| Formula | Symmetry | Case | Functional | Remark | Result |
|---|---|---|---|---|---|
| VSr2F7 | P2_1/c, monoclinic | - | DFT-HSE06 | - | sizes of the largest moments within atomic spheres (V) 1.57 μB |
| InCdLiSe3 | Cm, monoclinic | +2% biaxial strain in the (010) plane | DFT-PBEsol | - | volume 27.2 Å³/atom |
| ZrAl2Sr3O9 | P-3m1, trigonal | - | DFT-r2SCAN | - | plasma frequency 1.90 eV; rms Fermi velocity 2.44 ×10⁵ m/s; resistivity times mean free path 35.8 ×10⁻¹⁶ Ω m²; lowest plasma frequency 1.60 eV; highest plasma frequency 2.03 eV; resistivity times mean free path along best axis 31.6 ×10⁻¹⁶ Ω m² |
| (0001) PbCa2I6 surface | R-3m, rhombohedral | - | r²SCAN+rVV10 | - | surface energy 0.09 J/m2 |
| Cu2YNaP2 | P-3m1, trigonal | - | DFT-r2SCAN | - | permittivity at 633 nm (ε1) 16; permittivity at 633 nm (ε2) 15 |
| ZrHfEuRaO6 | F-43m, cubic | - | DFT-r2SCAN | - | magnetisation 0.56 T |
| Fe2P-type Mn2P | P-62m | - | DFT-r2SCAN | - | rms displacement at 298 K (Mn, c) 0.072 Å; rms displacement at 298 K (Mn, perpendicular to c) 0.069 Å; rms displacement at 298 K (P, c) 0.069 Å; rms displacement at 298 K (P, perpendicular to c) 0.068 Å |
| Cu2CdSiSe4 | Pmn21 | +2% uniaxial strain along [100] | DFT-PBEsol | - | lowest optical phonon at the zone centre (negative if imaginary) 37.80 cm⁻¹ |
| Cs3Ag3Bi2 | R-3m | - | r²SCAN+rVV10 | - | electron mass (in the ab plane) 0.30 m_e; electron mass (along c) 0.73 m_e |
| I-4 Ni3P(110) on Imma Zn2SnO4(001) [spinel (100)] | - | - | r²SCAN+rVV10 | this method failed a lab check: work of separation | work of separation 1.62 J/m² |
| Cr3Sb(PO4)6 | P1 | - | r²SCAN+U | - | bulk over shear modulus 1.39; longitudinal sound speed 6.22 km/s; transverse sound speed 3.77 km/s; mean sound speed 4.17 km/s; Debye temperature 535 K; minimum lattice thermal conductivity 1.4 W/(m K) |
| ordered Cd0.5Zn0.5Te | R3m, rhombohedral | - | r²SCAN + SOC | - | undoped carriers of each sign (600 K) 5.3e+14 per cm³; undoped carriers of each sign (900 K) 3e+16 per cm³ |